Simulation summary

Q: What does r2SCAN and r2SCAN+rVV10 give for MgInGaSe4 (I-4, No. 82) (remark: signs depend on the cell's orientation)?
A: The r41^ion is 0.76 pm/V, the r63^ion is 0.07 pm/V, the r13^ion is 0.24 pm/V and the r51^ion is -0.05 pm/V.

Task: estimate the r2SCAN and r2SCAN+rVV10 result for ZnBeTe2 (I-42d, No. 122) (remark: signs depend on the cell's orientation).
Answer: r63^ion -0.01 pm/V and r41^ion 0.26 pm/V

Task: estimate the DFT (r2SCAN) result for TiSnO4 (Cm, No. 8) (remark: signs depend on the cell's orientation).
Answer: r33^ion 8.00 pm/V, r42^ion 4.62 pm/V, r11^ion -2.96 pm/V, r62^ion -3.05 pm/V, r13^ion 2.89 pm/V and r51^ion 2.72 pm/V

Q: What does DFT (r2SCAN) give for LaVN3 (P1, No. 1) (remark: signs depend on the cell's orientation)?
A: The r33^ion is -6.28 pm/V, the r51^ion is -1.98 pm/V, the r11^ion is 3.89 pm/V, the r13^ion is -1.20 pm/V, the r22^ion is 2.95 pm/V and the r32^ion is -1.46 pm/V.

Task: estimate the DFT (r2SCAN) result for CuGa5S8 (C2) (remark: signs depend on the cell's orientation).
Answer: r12^ion -0.61 pm/V, r32^ion 0.63 pm/V, r43^ion 0.61 pm/V, r61^ion -0.55 pm/V, r63^ion -0.04 pm/V and r22^ion -0.03 pm/V

Q: What does DFT (r2SCAN) give for SrAl2Sb2O7 (R32) (remark: signs depend on the cell's orientation)?
A: The r11^ion is 0.00 pm/V and the r41^ion is 0.44 pm/V.

Task: estimate the DFT (r2SCAN) result for Sr2Ag2TeSeF2 (P4mm, No. 99) (remark: signs depend on the cell's orientation).
Answer: r13^ion -0.44 pm/V, r33^ion 0.76 pm/V and r51^ion 0.41 pm/V

Task: estimate the DFT (r2SCAN) result for La4Bi2O9 (P1, No. 1) (remark: signs depend on the cell's orientation).
Answer: r11^ion -4.69 pm/V, r22^ion -2.59 pm/V, r52^ion 1.96 pm/V, r41^ion 1.70 pm/V, r21^ion -2.33 pm/V and r61^ion -2.08 pm/V